Crystal, Space group, Method, Result
cubic SrHfO3, Pm-3m, r2SCAN, conventional cell volume (Z = 1) 69.85 Å³
IrPd5Ni6, Pmm2, MACE-MPA-0 (machine-learned potential), conventional cell volume 158.8 Å³; number of formula units Z 1; volume per atom 13.23 Å³
Bi2V2O7, Fd-3m, PBE+U, unit cell volume (Z = 8) 1109 Å³
Co2V2O7, C2/m, r2SCAN+rVV10, cell volume 256.3 Å³; number of formula units Z 2; volume per atom 11.65 Å³
B2 InTe, -, PBEsol, cell volume V (Z = 1) 54.53 Å³; volume per atom 27.27 Å³
ordered Zr0.5Ti0.5O2, I-4m2, PET-OMAD-S (machine-learned potential), cell volume V 152.7 Å³; number of atoms in the cell 12
Co3CuAl4, P4/mmm, r2SCAN, cell volume 94.16 Å³; number of formula units Z 1
Rb2Ba2V3F12, P-3, r2SCAN+rVV10, unit cell volume 277.6 Å³; number of formula units Z 1